Calculated properties

triclinic Au₃Br₆MnO₁₈ in #2 by DFT (r2SCAN) (remark: the magnetic order is undecided) → net magnetisation per formula unit 4.00 Bohr magnetons
orthorhombic Nb₉Rh in #63 by DFT (PBE) → net magnetisation per formula unit 0.00 Bohr magnetons
rhombohedral Cd₂O₆PbTi in #146 by r2SCAN+rVV10 → magnetic moment 0.00 μB/formula unit
monoclinic FeK₃O₃ in #12 by r2SCAN+U → magnetic moment 0.00 μB per formula unit
tetragonal O₆RuSnSr₂ in #87 by LAK (remark: another spin order may be lower) → magnetic moment 2.0 μB per formula unit
tetragonal Hg₂In₂Li in #139 by r2SCAN+rVV10 → total magnetic moment 0.00 μB per formula unit
orthorhombic B₂Cd₂Co₃ in #65 by r2SCAN+rVV10 (remark: another spin order may be lower) → magnetic moment 3.96 μB/formula unit
orthorhombic Fe₂Ru in #69 by DFT (PBE) (remark: another spin order may be lower) → net magnetic moment 5.63 μB per formula unit
zinc-blende FeO in F-43m by DFT (LDA) (remark: not the ground state) → net magnetic moment 4.00 μB per formula unit
Fe2TaSi in Cmcm by DFT (r2SCAN) → magnetic moment 0.00 μB per formula unit
CoPd2Zn in P4mm by mBEEF (remark: another spin order may be lower) → magnetic moment 1.96 μB/formula unit
rhombohedral AuCN in #160 by r2SCAN+D4 → magnetic moment 0.00 μB per formula unit
monoclinic Cu₅S₇Si₂ in #5 by DFT (PBE) → net moment 0.00 μB/formula unit
CsBiO2 in C2/c by DFT (r2SCAN) → magnetic moment per formula unit 0.00 μB
rhombohedral CuO₃Ta in #167 by hybrid DFT (HSE06) → magnetic moment 0.00 μB/formula unit
ScHf2N2 in Immm by DFT (PBEsol) → net magnetic moment 0.00 μB/formula unit
orthorhombic At₄CsRb₂Tl in #25 by r2SCAN+rVV10 → magnetic moment per formula unit 0.00 μB
hexagonal CoPd₃ in #194 by DFT (r2SCAN) → net magnetic moment 3.17 μB per formula unit
chalcopyrite As₂CdSi in #122 by HSEsol → total magnetic moment per formula unit 0.00 μB
Pt2B in P63/mmc by DFT (PBE) → total magnetic moment per formula unit 0.00 μB
rhombohedral NZr₃ in #167 by DFT (r2SCAN) → total magnetic moment per formula unit 0.00 μB
monoclinic Cl₆CoPuTl in #9 by r2SCAN+U → total magnetic moment 0.00 μB/formula unit
triclinic (C₄H₄N₂)(C₂I₂) in #2 by r2SCAN+rVV10 → total spin moment 0.00 μB/formula unit
rhombohedral Pb₂PoTe in #166 by r2SCAN+rVV10 → total spin moment per formula unit 0.00 μB